Calculations on tetragonal ordered Rb0.5K0.5Br in P4/mmm with r2SCAN+rVV10 yield a volume of the unit cell of 151.0 Å³, a number of atoms in the cell of 4 and a volume per atom of 37.74 Å³.

Calculations on trigonal SnHf2S3Se3 in P3m1 with rVV10 yield a cell volume V of 220.5 Å³ and a number of formula units Z of 1.

With r2SCAN, we obtain for monoclinic ZnCdGe2O6 in C2/c a unit cell volume of 476.4 Å³ and a number of atoms in the cell of 40.

With HSE06, we obtain for tetragonal CuCo4Sc5 in P4/mmm a volume of the unit cell of 153.8 Å³ and a number of formula units Z of 1.

Calculations on LaCd3As3 in Ama2 with r2SCAN+rVV10 yield a cell volume of 725.5 Å³ and a number of atoms in the cell of 28.

With r2SCAN, we obtain for tetragonal YOCl in P4/nmm a unit cell volume (6 atoms) of 101.5 Å³ and a volume per atom of 16.92 Å³.

With PBEsol+D3(BJ), we obtain for rhombohedral BaSrNH in R3m a cell volume V (hexagonal axes, 12 atoms) of 242.9 Å³.

With HSE06, we obtain for SbNbO4 in Cmc21 a unit cell volume of 335.0 Å³ and a number of formula units Z of 4.